Simulation summary

A neutral vacancy on the magnesium sublattice (V_Mg) in Li₃MgAl₄ (P4̄m2) (32-site supercell, all Δμ = 0 relative to the elemental phases) was studied in DFT-r2SCAN, where its E_f equals -0.43 eV.
Within BEEF-vdW, HfS (I41md) (-1% biaxial strain in the (001) plane) is found to have a strain energy of 3.455 meV atom⁻¹ and an average of the two in-plane principal stresses (tension taken as positive) of -3.145 GPa.
Within DFT-r2SCAN, ordered Sr₀.₅Ca₀.₅ZnF₄ (I4̄) is found to have a number of electrons in occupied 3d states per Zn atom of 9.9, a VBM-referenced center of mass of the occupied Zn 3d partial DOS of -2.50 eV, a number of electrons in occupied 2p states per F atom of 5.8 and a VBM-referenced center of mass of the occupied F 2p partial DOS of -1.79 eV.
CsHg₂AlS₄ (I222) was studied in r2SCAN+rVV10, where its number of electrons in occupied 5p states per Cs atom equals 6.0, its VBM-referenced center of mass of the occupied Cs 5p partial DOS equals -6.79 eV, its number of electrons in occupied 5d states per Hg atom equals 9.9, its VBM-referenced center of mass of the occupied Hg 5d partial DOS equals -6.24 eV, its number of electrons in occupied 3p states per Al atom equals 1.7 and its number of electrons in occupied 3p states per S atom equals 4.9.
Ag₉Zn₂Ga (P4/mmm) was studied in DFT-r2SCAN, where its σ_abs/V for a small spherical nanoparticle in water at λ = 400–700 nm equals 28 μm²/μm³ and its σ_abs/V for a small spherical nanoparticle in water at λ = 700–1350 nm equals 1.3 μm²/μm³.
Ba₃Mn₂ScO₉ (P3̄m1) was studied in r2SCAN+U, where its N(E_F) equals 0.30 per eV per atom.
Within Hartree-Fock, TlCd₂BO₃BrCl (R3) is found to have a wavenumber of the lowest-lying optical phonon at the Brillouin zone centre (negative if imaginary) of 19.88 cm⁻¹.
Within DFT-r2SCAN, Cr₂VSe₄ (C2/m) (at T = 600 K) is found to have a lattice contribution to the thermal conductivity along a within one grain of size 100 nm of 2.6 W/(m K), an intragranular κ_lat along the b axis (grain size 100 nm) of 4.0 W/(m K) and a single-grain lattice thermal conductivity κ_l (c axis, 100 nm grain) of 3.1 W/(m K).
Within r2SCAN with HSE06 band edges, a magnesium substitutional on scandium (Mg_Sc) in Sc₁₁Nb₃O₂₄ (P1) (site at 0.02 0.8 0.68, multiplicity 1, Wyckoff letter a) (remark: further charges may be stable) is found to have a no. of unpaired electrons for defect charge +2 of 1, a no. of unpaired electrons for defect charge 0 of 1 and a no. of unpaired electrons for defect charge -1 of 0.00.
Measurements on BaTiO3 (phase not stated) find an electron mass of 10 m_e (smallest effective mass, slightly oxygen-deficient). Within DFT (LDA), BaTiO3 (P21/m) (remark: doubtful) is found to have an electron effective mass m* of 1.22 mₑ.
Within DFT-r2SCAN, double perovskite barium zinc tungstate is found to have an electron effective mass m* of 1.60 mₑ.
Within DFT-PBEsol, Au₇Ni₂ (P3̄1m) (uniaxial [11̄00] strain of -1%) is found to have a density of states within about 0.2 eV of the Fermi energy of 0.611 states/eV per atom, a strain energy of 0.522 meV atom⁻¹ and a stress along the uniaxial loading direction (positive for tension) of -1.055 GPa.